First-principles data

When Mg2LaH7 (P41212) is calculated with r²SCAN, the powder d_eff is 0.00 pm/V and the maximum SHG coefficient d for parallel pump and harmonic polarizations is 0.00 pm/V. When ordered Al0.75Ga0.25O (C2) is calculated with r²SCAN (remark: doubtful), the m_h* (harmonic average over directions) is 1.154 m_e. When Cu2PdTe6 (P-31m) (+1.5% biaxial strain in the (0001) plane) is calculated with SCAN, the electronic density of states near the Fermi level (within about 0.2 eV) is 0.510 states/eV per atom. When Rb3U2ZrSe6 (C2/m) is calculated with r2SCAN+rVV10, the Rb 4p PDOS per atom integrated over occupied states is 6.0, the barycentre of the filled part of the Rb 4p band referenced to the Fermi energy is -12.61 eV, the U 6d PDOS per atom integrated over occupied states is 2.1, the U 5f PDOS per atom integrated over occupied states is 3.1, the barycentre of the filled part of the U 5f band referenced to the Fermi energy is -0.73 eV and the Zr 4d PDOS per atom integrated over occupied states is 2.7. When TaNb3O8F4 (Pmm2) is calculated with r²SCAN, the average volume per atom is 15.2 A^3/atom. When IrAlSrO6 (P312) is calculated with r²SCAN, the mean net atomic charge of Sr from Bader analysis is 1.71 e, the mean net atomic charge of Al from Bader analysis is 2.58 e, the mean net atomic charge of Ir from Bader analysis is 2.42 e and the mean net atomic charge of O from Bader analysis is -1.12 e. We ran r²SCAN on Ti4Mo2Al3 (C2/m) and found that its Ti 3d PDOS per atom integrated over occupied states is 2.9, its barycentre of the filled part of the Ti 3d band referenced to the Fermi energy is -1.47 eV, its Mo 4d PDOS per atom integrated over occupied states is 5.6, its barycentre of the filled part of the Mo 4d band referenced to the Fermi energy is -1.91 eV, its Al 3p PDOS per atom integrated over occupied states is 2.3 and its barycentre of the filled part of the Al 3p band referenced to the Fermi energy is -2.84 eV. When ordered MgRh2Sn0.5Ge0.5 (P4/mmm) is calculated with r²SCAN, the product of resistivity and electron mean free path along the least favourable axis is 17.8 ×10⁻¹⁶ Ω m².